Computed values

According to GGA-PBEsol, lanthanum monogermanide in #11 has a cell volume V of 103.9 Å³ and a number of atoms in the cell of 4. At the r²SCAN+rVV10 level, Rb2Bi4Se7 in P21/m shows a cell volume V (26 atoms) of 827.1 Å³ and a volume per atom of 31.81 Å³. According to HSE12s, Cu3Ga2Zn in #123 has a cell volume V (Z = 1) of 81.47 Å³ and a volume per atom of 13.58 Å³. At the r²SCAN+D4 level, Cd2MgSTe2 in #156 shows a cell volume V (6 atoms) of 185.3 Å³.